Calculated properties

Task: estimate the PET-MAD-S 1.6+D3(BJ) (machine-learned potential) result for ordered Sn$_{0.2}$Si$_{0.8}$C (R3m, #160).
Answer: volume of the unit cell (hexagonal axes, 30 atoms) 340.9 Å³

Q: What does r2SCAN meta-GGA give for AsBiOSc$_3$ (P2$_1$/m, #11)?
A: The volume of the unit cell (12 atoms) is 264.1 Å³ and the volume per atom is 22.01 Å³.

Q: What does r2SCAN meta-GGA give for hcp Rh (P6$_3$/mmc, #194)?
A: The volume of the unit cell is 27.62 Å³ and the number of atoms in the cell is 2.

Q: What does r2SCAN+D4 give for Br$_2$N$_2$O$_4$ (P-1, #2)?
A: The volume of the unit cell (Z = 1) is 153.3 Å³.

Task: estimate the r2SCAN+rVV10 result for Cs2RuCl4F2 (I4/mmm).
Answer: volume of the unit cell (18 atoms) 488.2 Å³

Q: What does HSEsol give for AsGe$_5$HgSbSi$_2$ (Imm2, #44)?
A: The volume of the unit cell (Z = 2) is 473.8 Å³.

Task: estimate the DFT (PBE) result for ordered GeZr$_{0.5}$Ti$_{0.5}$O$_4$ (P2, #3).
Answer: volume of the unit cell 144.3 Å³ and number of atoms in the cell 12

Task: estimate the MACE-MPA-0 (machine-learned potential) result for Ba7ScBi2O2 (I4/mmm).
Answer: volume of the unit cell (Z = 2) 923.7 Å³ and volume per atom 38.49 Å³

Task: estimate the r2SCAN+rVV10 result for Cd$_6$Na$_{12}$Te$_{11}$ (Cm, #8).
Answer: volume of the unit cell 1798 Å³, number of atoms in the cell 58 and volume per atom 31.00 Å³

Q: What does r2SCAN meta-GGA give for AlCo$_2$Mn (P4/mmm, #123)?
A: The volume of the unit cell (Z = 4) is 182.0 Å³ and the volume per atom is 11.38 Å³.

Task: estimate the r2SCAN meta-GGA result for Ba$_2$Cu$_3$EuO$_7$ (Pmmm, #47).
Answer: volume of the unit cell 174.2 Å³ and number of atoms in the cell 13

Q: What does rVV10 give for SrGe2Cl6 (C2/m)?
A: The volume of the unit cell (Z = 2) is 483.3 Å³.

Q: What does r2SCAN+rVV10 give for Ge$_2$O$_9$TiZn$_3$ (P-3, #147)?
A: The volume of the unit cell (Z = 2) is 298.8 Å³.

Q: What does r2SCAN+rVV10 give for Cu$_2$Fe$_2$S$_5$W (P-1, #2)?
A: The volume of the unit cell is 1386 Å³, the number of formula units Z is 8 and the volume per atom is 17.32 Å³.

Task: estimate the r2SCAN+D4 result for CsCl-type AlFe.
Answer: volume of the unit cell (2 atoms) 24.90 Å³

Task: estimate the HSE06 hybrid DFT result for Ag$_5$CrGa$_5$Mn$_4$Te$_{15}$ (Cm, #8).
Answer: volume of the unit cell 1887 Å³ and number of atoms in the cell 60

Q: What does vdW-DF3-opt1 give for OTa (R-3m, #166)?
A: The volume of the unit cell (hexagonal axes) is 65.50 Å³ and the number of formula units Z is 3.

Task: estimate the r2SCAN+rVV10 result for K3SeBr (R3c).
Answer: volume of the unit cell (hexagonal axes, 30 atoms) 1241 Å³

Task: estimate the r2SCAN meta-GGA result for Mo$_2$NbTi (P4/mmm, #123).
Answer: volume of the unit cell (4 atoms) 64.76 Å³

Q: What does PBE0 give for Cu$_2$RbS$_4$V (Ama2, #40)?
A: The volume of the unit cell is 760.3 Å³ and the number of atoms in the cell is 32.

Q: What does DFT (PBEsol) give for double perovskite Ba$_2$O$_6$WZn?
A: The volume of the unit cell (Z = 4) is 529.5 Å³.

Q: What does vdW-DF2 give for Se (Pm-3m, #221)?
A: The volume of the unit cell (1 atom) is 25.73 Å³ and the volume per atom is 25.73 Å³.

Q: What does DFT (PBEsol) give for CdHgSTe (Pmm2, #25)?
A: The volume of the unit cell is 118.2 Å³ and the number of formula units Z is 1.

Q: What does rev-vdW-DF2 give for Al$_3$CuIrNi (P4mm, #99)?
A: The volume of the unit cell (6 atoms) is 77.34 Å³.

Q: What does DFT (PBEsol) give for NW (P6$_3$mc, #186)?
A: The volume of the unit cell (Z = 2) is 46.19 Å³.

Q: What does WC give for PSr (Fm-3m, #225)?
A: The volume of the unit cell (Z = 4) is 229.5 Å³ and the volume per atom is 28.68 Å³.

Q: What does optB88-vdW give for SiTeZr (P4/nmm, #129)?
A: The volume of the unit cell (6 atoms) is 135.9 Å³.

Q: What does MACE-MPA-0 (machine-learned potential) give for beta′-AgZn?
A: The volume of the unit cell is 32.18 Å³ and the number of formula units Z is 1.

Task: estimate the r2SCAN meta-GGA result for LiO$_6$Rh$_3$ (C2/m, #12).
Answer: volume of the unit cell 228.0 Å³, number of formula units Z 2 and volume per atom 11.40 Å³

Task: estimate the HSE06+D3(BJ) result for CdI2-type S$_2$Si.
Answer: volume of the unit cell (3 atoms) 51.49 Å³

Task: estimate the r2SCAN meta-GGA result for I$_2$Sr (Pnnm, #58).
Answer: volume of the unit cell 286.6 Å³ and number of formula units Z 2

Q: What does r2SCAN meta-GGA give for Ga$_4$HLa$_4$ (Cm, #8)?
A: The volume of the unit cell is 451.3 Å³ and the number of formula units Z is 2.